{"formula": "Pd3Rb2S4", "sg": "Fddd", "xc": "DFT-r2SCAN", "wavenumber of the most intense infrared band [1/cm]": 293, "integrated molar absorption coefficient of the strongest IR band [km/mol]": 158, "total intensity of the IR-active modes [km/mol]": 635, "highest polar longitudinal optical phonon frequency [1/cm]": 312}
{"formula": "Rh2CaSr7O12", "sg": "R32", "xc": "PBEsol+U", "wavenumber of the most intense infrared band [1/cm]": 449, "integrated molar absorption coefficient of the strongest IR band [km/mol]": 3085, "total intensity of the IR-active modes [km/mol]": 15140, "highest polar longitudinal optical phonon frequency [1/cm]": 565}
{"formula": "FePO4", "sg": "Pbca", "xc": "r²SCAN+U and HSE06", "wavenumber of the most intense infrared band [1/cm]": 1013, "integrated molar absorption coefficient of the strongest IR band [km/mol]": 1442, "total intensity of the IR-active modes [km/mol]": 5976, "highest polar longitudinal optical phonon frequency [1/cm]": 1185}
{"formula": "BaCrTeO6", "sg": "C2", "xc": "r²SCAN and HSE06", "wavenumber of the most intense infrared band [1/cm]": 455, "integrated molar absorption coefficient of the strongest IR band [km/mol]": 1018, "total intensity of the IR-active modes [km/mol]": 6589, "highest polar longitudinal optical phonon frequency [1/cm]": 741}